DFT results

SrPtSn2 (Cmcm) / DFT (r2SCAN) / shear modulus: 25.5 GPa / E: 68.1 GPa / Poisson's ratio: 0.33 / volumetric mass density: 8.21 g/cm^3 / inverse volume compressibility: 66.8 GPa / universal anisotropy index A^U: 0.59
Ba2YMn2F11 (P32) / r2SCAN+U / number of 5p electrons per barium atom in filled states: 5.9 / centre of gravity of the occupied Ba 5p states with respect to the top of the valence band: -11.21 eV / number of 4d electrons per yttrium atom in filled states: 1.0 / centre of gravity of the occupied Y 4d states with respect to the top of the valence band: -5.12 eV / number of 3d electrons per manganese atom in filled states: 5.1 / centre of gravity of the occupied Mn 3d states with respect to the top of the valence band: -2.16 eV
orthorhombic BiYb2BaNa3Sb2 (Amm2, No. 38) / r2SCAN+rVV10 / worst-axis resistivity scaling figure of merit ρ0 × λ: 696 ×10⁻¹⁶ Ω m²
IrCuAg (P4/nmm) / DFT (r2SCAN) / lightness in the CIE L*a*b* color space: 86 / color coordinate a*: -1 / yellowness (b*): 3 / chroma in the CIE L*a*b* colour space: 3
Pb2GeTeSe2 (P3m1), (10-11) surface / r2SCAN+rVV10 / γ_surf: 0.40 J/m^2
tetragonal ScCuOTe (P4/nmm, No. 129) / DFT (r2SCAN) (remark: without LO-TO splitting) / top zone-centre optical mode: 519 1/cm
rhombohedral RuV3Ti2 (R-3m, No. 166) / DFT (r2SCAN) / minimum V–Ru interatomic distance: 2.49 angstrom / minimum Ti–V interatomic distance: 2.91 angstrom
K2AuAs (Cmcm) / r2SCAN+rVV10 / abs(CQ) for As: 78.0 MHz / highest pure quadrupole resonance frequency of arsenic: 39.1 MHz
monoclinic AgSb3S5 (C2/m, No. 12) / DFT (r2SCAN) (remark: has imaginary modes) / electronic dielectric constant: 16.1 / n: 4.02 / birefringence δ: 0.814 / reflectivity below the band gap: 0.362 / electronic polarizability: 42.4 Å³ per formula unit / highest polar longitudinal optical phonon frequency: 330 1/cm
monoclinic Pt6Co2Fe (C2/m, No. 12) / DFT (r2SCAN) / DOS(EF): 0.67 per eV per atom
Ba2IrZnO6 (Fm-3m), +2% biaxial strain in the (001) plane / PET-OMat-S (machine-learned potential) (remark: not the ground state; without LO-TO splitting) / top zone-centre optical mode: 696 1/cm
tetragonal MgPb4SeTe4 (I4/mmm, No. 139) / B3LYP / optical absorption threshold at 10 per micron: 2.130 eV / reflectivity R(λ = 589 nm): 48.71 % / RI at 589 nm: 5.594 / k at 589 nm: 0.385 / RI at 193 nm: 1.171 / k at 193 nm: 1.556
tetragonal Ru4MoSc3 (P4/mmm, No. 123) / DFT (r2SCAN) / ratio of absorption cross-section to particle volume for a small sphere suspended in water at wavelengths of 400 to 700 nm: 11 μm²/μm³ / ratio of absorption cross-section to particle volume for a small sphere suspended in water at wavelengths of 700 to 1350 nm: 4.3 μm²/μm³
trigonal Ag4Au5Sb (P3m1, No. 156), at a pressure of 4 GPa / DFT-PBEsol / density of states within about 0.2 eV of the Fermi energy: 0.268 states/eV per atom
wurtzite ZnO (P63mc), Sn on Zn's site next to Sn on Zn's site / DFT (r2SCAN) / pairing energy for Sn(Zn)⁺¹ + Sn(Zn)⁺¹ → (Sn(Zn)–Sn(Zn))⁺² (isolated defects minus complex): -0.08 eV
monoclinic EuCrO5H (P21/c, No. 14) / DFT (r2SCAN) / shear modulus: 30.3 GPa / E: 76.4 GPa / Poisson's ratio: 0.26 / volumetric mass density: 4.74 g/cm^3 / inverse volume compressibility: 50.3 GPa / universal anisotropy index A^U: 0.43
Zn4SeS3 (P-43m) / DFT (r2SCAN) / Pugh ratio (K/G): 2.19 / longitudinal sound velocity: 5.19 km/s / shear sound velocity: 2.77 km/s / Debye-averaged speed of sound: 3.09 km/s / ΘD: 337 K / κL,min: 0.80 W/m-K
C13H15N5O2S (P-1) / r2SCAN+rVV10 / E_hull: 183 meV per atom / cohesive energy: 4.84 eV per atom / volumetric mass density: 1.49 g/cm^3
rhombohedral IrKS2 (R-3m, No. 166) / r2SCAN shifted to the HSE06 gap / calculated absorption onset energy minus bandgap: 0.19 eV / direct absorption edge (α = 10 μm⁻¹): 2.99 eV / direct absorption coefficient at 589 nm: 0.00 per μm / ideal solar cell efficiency for a 0.5 μm thick absorber with direct absorption only: 10.9 %
monoclinic Ni4Rh5 (C2/m, No. 12) / PET-OMat-S (machine-learned potential) / mean atomic volume: 12.7 Å³ per atom
orthorhombic PuBr2Cl2 (Cmmm, No. 65) / r2SCAN+rVV10 / number of 6d electrons per plutonium atom in filled states: 2.2 / number of 5f electrons per plutonium atom in filled states: 5.0 / centre of gravity of the occupied Pu 5f states with respect to the top of the valence band: -1.13 eV / number of 4p electrons per bromine atom in filled states: 5.1 / centre of gravity of the occupied Br 4p states with respect to the top of the valence band: -1.87 eV / number of 3p electrons per chlorine atom in filled states: 5.2
Ba4SnSb4 (P42/nmc) / r2SCAN+rVV10 / first-order pressure coefficient of the electronic gap: -37.0 meV/GPa / calculated V(dE_g/dV): 1.21 eV / calculated logarithmic volume derivative of the minimum direct bandgap: 1.21 eV / inverse volume compressibility: 32.8 GPa
orthorhombic TaGaSr4O8 (Cmmm, No. 65), 300 K / DFT (r2SCAN) / lattice thermal conductivity (kL): 3.4 W/m-K / lattice contribution to thermal conductivity in the isotopically pure limit: 3.4 W/m-K / lattice thermal conductivity at a grain size of 100 nm: 2.8 W/m-K / thermal diffusivity α (lattice only): 1.4 mm²/s / ρc_v: 2.46 MJ/(m³ K) / heat-capacity-weighted relative anharmonic linewidth (% of phonon frequency): 3.7
rhombohedral VAg3SeS3 (R3m, No. 160), mobile electrons / r2SCAN+SOC (remark: The undoped crystal's own electrons and holes change the coefficient by 10 μV/K or more up to 10¹⁸ per cm³ at 600 K and up to 10²⁰ at 900 K, and the second set's often at heavier doping and lower temperature too. Those values, of which some even have their sign reversed, hang on the gap, and on giving electrons and holes the same relaxation time. r2SCAN usually makes a gap too narrow. HSE06 gives these bands a gap of 1.67 eV; The electrons are so heavy that they may hop rather than move in bands, which the calculation assumes) / S at carrier concentration 1e+18 cm⁻³ and T = 900 K: 422 uV/K / S at carrier concentration 1e+19 cm⁻³ and T = 900 K: 156 uV/K / S at carrier concentration 1e+20 cm⁻³ and T = 900 K: -437 uV/K / S at carrier concentration 1e+21 cm⁻³ and T = 900 K: -268 uV/K
La2AsSe (R-3m), neutral As vacancy, 28-atom cell / DFT (r2SCAN) / density of states within about 0.4 eV of the Fermi energy: 0.476 states/eV per atom
Co3O5F (Pmn21) / r2SCAN+U / K0: 194 GPa
orthorhombic CuBSe2 (Pna21, No. 33), silicon substituting for boron / hybrid DFT (HSE06) / charge-state transition level (+1/-1) referenced to the VBM: 1.41 eV / charge-state transition level (+1/-1) under the CBM: 1.20 eV
LaY(AsO4)2 (I-4), at 600 K / DFT (r2SCAN) / cubic anharmonic force as a percentage of the harmonic force at classical thermal displacements: 20 / 4ph percentage of the scattering rate of heat-carrying modes: 7 / coherence contribution to lattice thermal conductivity in percent: 14
Ca2SiO4 (P21/m) / DFT (r2SCAN) (remark: has imaginary modes) / wavenumber of the most imaginary phonon mode: -74 1/cm / largest phonon frequency in the Brillouin zone: 1025 1/cm / ωLO,max at Γ: 1025 1/cm
1L-BiOBr/TiTe2 interface / r2SCAN+rVV10 / work of separation without relaxation: 0.215 J/m^2 / interfacial spacing: 3.585 angstrom / work function Φ of the contact: 5.016 eV / vacuum-level shift ΔE_vac upon sheet adsorption: -0.061 eV
Ba2PbZr3O9 (C2), +3.6% biaxial strain in the (100) plane / HSE06+BSE / ground-state direct-exciton binding energy: 0.437 eV / refractive index at 589 nm including excitonic effects: 2.335
pirquitasite (AZTS) (I-4, No. 82), tin antisite on the zinc site / r2SCAN with HSE06 band edges (remark: further charges may be stable) / no. of unpaired e⁻ (charge +2): 0.00 / no. of unpaired e⁻ (charge +1): 1 / no. of unpaired e⁻ (charge 0): 0.00